Calculated properties

When tetragonal PdBa2O2F2 (I4/mmm) is calculated with r2SCAN, the formation energy is -2.77 eV/atom.
When orthorhombic Al4Ag5Ca2 (Fmmm) is calculated with r2SCAN, the ε2^inter(3 eV) is 8.3 and the ε2^inter(5 eV) is 4.2.
We ran r2SCAN+rVV10 on monoclinic LiSbBr4 (P2/m) and found that its principal component of the electric field gradient at the lithium site is 0.069 ×10²¹ V/m², its EFG asymmetry parameter η at the Li site is 0.24, its abs(CQ) for Li is 0.067 MHz, its frequency of the uppermost Li NQR line is 0.034 MHz, its principal component of the electric field gradient at the antimony site is -10.6 ×10²¹ V/m² and its EFG asymmetry parameter η at the Sb site is 0.15.
When monoclinic PtBa6O5 (C2/m) is calculated with r2SCAN, the energy separation between the two highest valence bands is 0.32 eV.
We ran HSE06 with spin–orbit coupling on an Al0.875Ga0.125As0.25Sb0.75/GaSb heterostructure on a (001) GaSb substrate and found that its CBM of GaSb relative to Al0.875Ga0.125As0.25Sb0.75 is -0.288 eV, its VBM of Al0.875Ga0.125As0.25Sb0.75 relative to GaSb is -0.483 eV, its calculated energy gap of Al0.875Ga0.125As0.25Sb0.75 is 1.361 eV and its calculated energy gap of GaSb is 0.589 eV.
When a film of cubic LaSn3(110) on hexagonal VP(10-10) is calculated with r2SCAN+rVV10, the W_sep is 1.57 J m-2, the shortest nearest-neighbor distance across the interface is 2.69 Å and the ΔΦ (LaSn3 relative to VP) is -0.80 eV.
When hexagonal SnC (P6_3/mmc) is calculated with LDA (remark: doubtful: it includes the strain energy of another functional's geometry), the formation energy is 1.33 eV/atom.
We ran PET-OMat-S (machine-learned potential) on hexagonal Zr3Y (P-6m2) and found that its V/N is 25.2 A^3/atom.
When tetragonal InCdCa2 (P4/mmm) is calculated with PET-OMat-S (machine-learned potential), the V/N is 28.7 A^3/atom.
When n-type carriers in trigonal Ge3TeSe2 (P3m1) is calculated with HSE06 with spin–orbit coupling, the thermoelectric power at 600 K and a carrier density of 1e+18 cm⁻³ is -470 μV/K, the thermoelectric power at 600 K and a carrier density of 1e+19 cm⁻³ is -314 μV/K, the thermoelectric power at 600 K and a carrier density of 1e+20 cm⁻³ is -143 μV/K and the thermoelectric power at 600 K and a carrier density of 1e+21 cm⁻³ is -71 μV/K.
We ran r2SCAN on tetragonal In2Ra3O6 (I4/mmm) and found that its in-plane electron effective mass m*ab is 0.26 m_e and its effective electron mass in the c direction is 0.46 m_e.
When B33 HfPt (Cmcm) is calculated with revPBE+D3, the length of lattice vector a is 3.319 Å, the unit-cell parameter b is 10.247 Å and the c lattice constant is 4.291 Å.
When cubic Ni2TiMg (Fm-3m) is calculated with PET-OMat-S (machine-learned potential), the minimum optical phonon frequency ω_min at the Γ point (imaginary modes negative) is 125.4 cm-1.
When monoclinic VZn2O4 (C2/m) (at T = 300 K) is calculated with r2SCAN+U, the intragrain lattice thermal conductivity along a for a grain size of 100 nm is 2.2 W m⁻¹ K⁻¹, the b-axis lattice thermal conductivity of a single 100 nm grain is 5.9 W m⁻¹ K⁻¹ and the phonon thermal conductivity in the c direction inside one 100 nm grain is 3.0 W m⁻¹ K⁻¹.
We ran r2SCAN with HSE06 band edges on Ga-site Mg (Mg_{Ga}) in monoclinic Ga3LaCaS7 (P2_1) (under growth conditions most conducive to the defect, on the 2a site at (0.51, 0.15, 0.76)) and found that its defect formation energy at the valence band maximum (q = +1) is 1.33 eV, its defect formation energy at the valence band maximum (q = 0) is 1.40 eV and its defect formation energy at the valence band maximum (q = -1) is 2.27 eV.
We ran r2SCAN+U on LiAmVF6 (P-31c) and found that its Li–F nearest-neighbor distance is 2.02 Å, its V–F nearest-neighbor distance is 2.03 Å and its Am–F nearest-neighbor distance is 2.35 Å.